Computed values

According to HSE06 + SOC, SrGeSe$_2$ in Pmc2$_1$, #26 has an intrinsic conductivity per unit relaxation time (σ/τ) at T = 600 K of 0.00012 ×10¹⁸ per Ω m s and an intrinsic conductivity per unit relaxation time (σ/τ) at T = 900 K of 0.0078 ×10¹⁸ per Ω m s. At the HSE06 + SOC level, Ba$_2$Cu$_3$P$_4$ in Ibam, #72 shows an intrinsic electrical conductivity in the c direction divided by the relaxation time at 300 K of 190 ×10¹⁸ per Ω m s, an intrinsic electrical conductivity in the c direction divided by the relaxation time at 600 K of 190 ×10¹⁸ per Ω m s and an intrinsic electrical conductivity in the c direction divided by the relaxation time at 900 K of 180 ×10¹⁸ per Ω m s. At the r2SCAN + SOC level, Sr2Mg2As3 in C2/m (remark: The undoped crystal's own electrons and holes change the coefficient by 10 μV/K or more up to 10¹⁸ per cm³ at 600 K and up to 10¹⁹ at 900 K, and the second set's often at heavier doping and lower temperature too. Those values hang on the gap, and on giving electrons and holes the same relaxation time. r2SCAN usually makes a gap too narrow. HSE06 gives these bands a gap of 1.00 eV) shows an undoped electrical conductivity over relaxation time along the best-conducting direction at 600 K of 0.016 ×10¹⁸ per Ω m s, an undoped electrical conductivity over relaxation time along the best-conducting direction at 900 K of 0.26 ×10¹⁸ per Ω m s, an undoped σ/τ along the second-best conducting axis at 600 K of 0.0073 ×10¹⁸ per Ω m s, an undoped σ/τ along the second-best conducting axis at 900 K of 0.098 ×10¹⁸ per Ω m s, a relaxation-time-normalized conductivity at 600 K (undoped, third-highest principal value) of 0.0015 ×10¹⁸ per Ω m s and a relaxation-time-normalized conductivity at 900 K (undoped, third-highest principal value) of 0.020 ×10¹⁸ per Ω m s. At the HSE06 + SOC level, ZrBeSi in P6$_3$/mmc, #194 shows an intrinsic conductivity per unit relaxation time (σ/τ) at T = 300 K of 110 ×10¹⁸ per Ω m s, an intrinsic conductivity per unit relaxation time (σ/τ) at T = 600 K of 130 ×10¹⁸ per Ω m s and an intrinsic conductivity per unit relaxation time (σ/τ) at T = 900 K of 150 ×10¹⁸ per Ω m s. At the HSE06 + SOC level, ordered Cd$_{0.5}$Zn$_{0.5}$Te in Cm, #8 shows an intrinsic conductivity per unit relaxation time (σ/τ) at T = 900 K of 0.00020 ×10¹⁸ per Ω m s. At the HSE06 + SOC level, AsSe2 in C2/m shows an intrinsic conductivity per unit relaxation time (σ/τ) at T = 600 K of 0.00050 ×10¹⁸ per Ω m s and an intrinsic conductivity per unit relaxation time (σ/τ) at T = 900 K of 0.027 ×10¹⁸ per Ω m s. At the HSE06 + SOC level, Ag$_2$HgGeTe$_3$Se in Cm, #8 shows an undoped electrical conductivity over relaxation time along the best-conducting direction at 300 K of 0.00057 ×10¹⁸ per Ω m s, an undoped electrical conductivity over relaxation time along the best-conducting direction at 600 K of 0.065 ×10¹⁸ per Ω m s, an undoped electrical conductivity over relaxation time along the best-conducting direction at 900 K of 0.45 ×10¹⁸ per Ω m s, an undoped σ/τ along the second-best conducting axis at 300 K of 0.00046 ×10¹⁸ per Ω m s, an undoped σ/τ along the second-best conducting axis at 600 K of 0.052 ×10¹⁸ per Ω m s and an undoped σ/τ along the second-best conducting axis at 900 K of 0.35 ×10¹⁸ per Ω m s. According to HSE06 + SOC, Cu2HgSiSe2S2 in C2 has an undoped electrical conductivity over relaxation time along the best-conducting direction at 600 K of 4.1e-05 ×10¹⁸ per Ω m s, an undoped electrical conductivity over relaxation time along the best-conducting direction at 900 K of 0.0040 ×10¹⁸ per Ω m s, an undoped σ/τ along the second-best conducting axis at 600 K of 3.7e-05 ×10¹⁸ per Ω m s, an undoped σ/τ along the second-best conducting axis at 900 K of 0.0039 ×10¹⁸ per Ω m s, a relaxation-time-normalized conductivity at 600 K (undoped, third-highest principal value) of 2.6e-05 ×10¹⁸ per Ω m s and a relaxation-time-normalized conductivity at 900 K (undoped, third-highest principal value) of 0.0027 ×10¹⁸ per Ω m s. According to r2SCAN + SOC, NaZn4As3 in R-3m (remark: The undoped crystal's own electrons and holes change the coefficient by 10 μV/K or more up to 10¹⁹ per cm³ at 600 K and up to 10²⁰ at 900 K, and the second set's often at heavier doping and lower temperature too. Those values, of which some even have their sign reversed, hang on the gap, and on giving electrons and holes the same relaxation time. r2SCAN usually makes a gap too narrow. HSE06 gives these bands a gap of 0.66 eV) has a relaxation-time-normalized electrical conductivity of the undoped crystal parallel to the a axis at 300 K of 0.0094 ×10¹⁸ per Ω m s, a relaxation-time-normalized electrical conductivity of the undoped crystal parallel to the a axis at 600 K of 0.53 ×10¹⁸ per Ω m s, a relaxation-time-normalized electrical conductivity of the undoped crystal parallel to the a axis at 900 K of 2.7 ×10¹⁸ per Ω m s, an intrinsic electrical conductivity in the c direction divided by the relaxation time at 300 K of 0.0033 ×10¹⁸ per Ω m s, an intrinsic electrical conductivity in the c direction divided by the relaxation time at 600 K of 0.19 ×10¹⁸ per Ω m s and an intrinsic electrical conductivity in the c direction divided by the relaxation time at 900 K of 0.83 ×10¹⁸ per Ω m s. According to r2SCAN + SOC, Ba$_4$Sn$_2$O in P2$_1$/m, #11 (remark: The undoped crystal's own electrons and holes change the coefficient by 10 μV/K or more up to 10²⁰ per cm³ at 300 K, up to 10²⁰ at 600 K and up to 10²⁰ at 900 K, and the second set's often at heavier doping and lower temperature too. Those values, of which some even have their sign reversed, hang on the overlap, and on giving electrons and holes the same relaxation time. r2SCAN can close a real gap. HSE06 gives these bands no gap) has a relaxation-time-normalized conductivity at 300 K (undoped, third-highest principal value) of 3.0 ×10¹⁸ per Ω m s, a relaxation-time-normalized conductivity at 600 K (undoped, third-highest principal value) of 4.0 ×10¹⁸ per Ω m s and a relaxation-time-normalized conductivity at 900 K (undoped, third-highest principal value) of 4.5 ×10¹⁸ per Ω m s. According to r2SCAN + SOC, Ag$_2$BO$_2$F in Cmcm, #63 has an intrinsic conductivity per unit relaxation time (σ/τ) at T = 900 K of 0.00078 ×10¹⁸ per Ω m s. According to HSE06 + SOC, Ag$_2$Sc$_2$HfS$_6$ in P$\bar{3}$1m, #162 has a relaxation-time-normalized electrical conductivity of the undoped crystal parallel to the a axis at 900 K of 0.00017 ×10¹⁸ per Ω m s and an intrinsic electrical conductivity in the c direction divided by the relaxation time at 900 K of 0.00018 ×10¹⁸ per Ω m s. According to HSE, ErCuPb in P6$_3$mc, #186 has a relaxation-time-normalized electrical conductivity of the undoped crystal parallel to the a axis at 300 K of 140 ×10¹⁸ per Ω m s, a relaxation-time-normalized electrical conductivity of the undoped crystal parallel to the a axis at 600 K of 140 ×10¹⁸ per Ω m s, a relaxation-time-normalized electrical conductivity of the undoped crystal parallel to the a axis at 900 K of 140 ×10¹⁸ per Ω m s, an intrinsic electrical conductivity in the c direction divided by the relaxation time at 300 K of 52 ×10¹⁸ per Ω m s, an intrinsic electrical conductivity in the c direction divided by the relaxation time at 600 K of 53 ×10¹⁸ per Ω m s and an intrinsic electrical conductivity in the c direction divided by the relaxation time at 900 K of 54 ×10¹⁸ per Ω m s. According to HSE06 + SOC, Ga$_2$AlAsTe$_3$ in Cm, #8 has an intrinsic conductivity per unit relaxation time (σ/τ) at T = 600 K of 0.0040 ×10¹⁸ per Ω m s and an intrinsic conductivity per unit relaxation time (σ/τ) at T = 900 K of 0.093 ×10¹⁸ per Ω m s. According to HSE06 + SOC, Cu$_3$PSe$_2$S$_2$ in Pmn2$_1$, #31 has a relaxation-time-normalized electrical conductivity of the undoped crystal parallel to the a axis at 900 K of 0.0012 ×10¹⁸ per Ω m s, a σ$_b$/τ (undoped, 900 K) of 0.00018 ×10¹⁸ per Ω m s and an intrinsic electrical conductivity in the c direction divided by the relaxation time at 900 K of 0.00057 ×10¹⁸ per Ω m s. According to HSE06 + SOC, AgBi$_2$S$_3$Cl in P2$_1$/m, #11 has an intrinsic conductivity per unit relaxation time (σ/τ) at T = 600 K of 0.00011 ×10¹⁸ per Ω m s and an intrinsic conductivity per unit relaxation time (σ/τ) at T = 900 K of 0.0089 ×10¹⁸ per Ω m s. At the HSE06 + SOC level, Ag$_2$ZnGeTe$_4$ in I$\bar{4}$, #82 shows an intrinsic conductivity per unit relaxation time (σ/τ) at T = 600 K of 0.0026 ×10¹⁸ per Ω m s and an intrinsic conductivity per unit relaxation time (σ/τ) at T = 900 K of 0.057 ×10¹⁸ per Ω m s. According to r2SCAN + SOC, Ba$_3$Si$_2$P$_4$ in C2/c, #15 (remark: The undoped crystal's own electrons and holes change the coefficient by 10 μV/K or more up to 10¹⁹ per cm³ at 900 K, and the second set's often at heavier doping and lower temperature too. Those values, of which some even have their sign reversed, hang on the gap, and on giving electrons and holes the same relaxation time. r2SCAN usually makes a gap too narrow. HSE06 gives these bands a gap of 1.24 eV) has an undoped electrical conductivity over relaxation time along the best-conducting direction at 600 K of 0.0021 ×10¹⁸ per Ω m s, an undoped electrical conductivity over relaxation time along the best-conducting direction at 900 K of 0.062 ×10¹⁸ per Ω m s, an undoped σ/τ along the second-best conducting axis at 600 K of 0.0020 ×10¹⁸ per Ω m s, an undoped σ/τ along the second-best conducting axis at 900 K of 0.060 ×10¹⁸ per Ω m s, a relaxation-time-normalized conductivity at 600 K (undoped, third-highest principal value) of 0.00051 ×10¹⁸ per Ω m s and a relaxation-time-normalized conductivity at 900 K (undoped, third-highest principal value) of 0.019 ×10¹⁸ per Ω m s. At the HSE06 + SOC level, ordered In$_{0.875}$Al$_{0.125}$As in F$\bar{4}$3m, #216 shows an intrinsic conductivity per unit relaxation time (σ/τ) at T = 600 K of 0.0076 ×10¹⁸ per Ω m s and an intrinsic conductivity per unit relaxation time (σ/τ) at T = 900 K of 0.10 ×10¹⁸ per Ω m s. According to r2SCAN + SOC, YbZnSn in P6$_3$mc, #186 (remark: The undoped crystal's own electrons and holes change the coefficient by 10 μV/K or more up to 10²¹ per cm³ at 300 K, up to 10²¹ at 600 K and up to 10²¹ at 900 K, and the second set's often at heavier doping and lower temperature too. Those values, of which some even have their sign reversed, hang on the overlap, and on giving electrons and holes the same relaxation time. r2SCAN can close a real gap) has a relaxation-time-normalized electrical conductivity of the undoped crystal parallel to the a axis at 300 K of 100 ×10¹⁸ per Ω m s, a relaxation-time-normalized electrical conductivity of the undoped crystal parallel to the a axis at 600 K of 170 ×10¹⁸ per Ω m s, a relaxation-time-normalized electrical conductivity of the undoped crystal parallel to the a axis at 900 K of 220 ×10¹⁸ per Ω m s, an intrinsic electrical conductivity in the c direction divided by the relaxation time at 300 K of 33 ×10¹⁸ per Ω m s, an intrinsic electrical conductivity in the c direction divided by the relaxation time at 600 K of 47 ×10¹⁸ per Ω m s and an intrinsic electrical conductivity in the c direction divided by the relaxation time at 900 K of 61 ×10¹⁸ per Ω m s. According to r2SCAN + SOC, LiBiPd$_2$O$_4$ in P4/nmm, #129 (remark: The undoped crystal's own electrons and holes change the coefficient by 10 μV/K or more up to 10¹⁸ per cm³ at 600 K and up to 10¹⁹ at 900 K, and the second set's often at heavier doping and lower temperature too. Those values, of which some even have their sign reversed, hang on the gap, and on giving electrons and holes the same relaxation time. r2SCAN usually makes a gap too narrow. HSE06 gives these bands a gap of 1.66 eV) has an intrinsic conductivity per unit relaxation time (σ/τ) at T = 300 K of 1.7e-05 ×10¹⁸ per Ω m s, an intrinsic conductivity per unit relaxation time (σ/τ) at T = 600 K of 0.015 ×10¹⁸ per Ω m s and an intrinsic conductivity per unit relaxation time (σ/τ) at T = 900 K of 0.18 ×10¹⁸ per Ω m s. At the HSE06 + SOC level, ZrGeTe$_4$ in Cmc2$_1$, #36 shows a relaxation-time-normalized electrical conductivity of the undoped crystal parallel to the a axis at 300 K of 8.2e-06 ×10¹⁸ per Ω m s, a relaxation-time-normalized electrical conductivity of the undoped crystal parallel to the a axis at 600 K of 0.011 ×10¹⁸ per Ω m s, a relaxation-time-normalized electrical conductivity of the undoped crystal parallel to the a axis at 900 K of 0.18 ×10¹⁸ per Ω m s, a σ$_b$/τ (undoped, 300 K) of 4.9e-06 ×10¹⁸ per Ω m s, a σ$_b$/τ (undoped, 600 K) of 0.0058 ×10¹⁸ per Ω m s and a σ$_b$/τ (undoped, 900 K) of 0.076 ×10¹⁸ per Ω m s. According to HSE06 + SOC, MgCd3Te4 in Amm2 has an intrinsic conductivity per unit relaxation time (σ/τ) at T = 900 K of 0.00016 ×10¹⁸ per Ω m s. At the r2SCAN + SOC level, TmIr$_3$B$_2$ in P6/mmm, #191 (remark: The undoped crystal's own electrons and holes change the coefficient by 10 μV/K or more up to 10²¹ per cm³ at 300 K, up to 10²¹ at 600 K and up to 10²¹ at 900 K, and the second set's often at heavier doping and lower temperature too. Those values, of which some even have their sign reversed, hang on the overlap, and on giving electrons and holes the same relaxation time. r2SCAN can close a real gap. In the DFT code and without spin-orbit coupling, HSE06 gives these bands no gap) shows a relaxation-time-normalized electrical conductivity of the undoped crystal parallel to the a axis at 300 K of 190 ×10¹⁸ per Ω m s, a relaxation-time-normalized electrical conductivity of the undoped crystal parallel to the a axis at 600 K of 180 ×10¹⁸ per Ω m s, a relaxation-time-normalized electrical conductivity of the undoped crystal parallel to the a axis at 900 K of 180 ×10¹⁸ per Ω m s, an intrinsic electrical conductivity in the c direction divided by the relaxation time at 300 K of 680 ×10¹⁸ per Ω m s, an intrinsic electrical conductivity in the c direction divided by the relaxation time at 600 K of 710 ×10¹⁸ per Ω m s and an intrinsic electrical conductivity in the c direction divided by the relaxation time at 900 K of 720 ×10¹⁸ per Ω m s.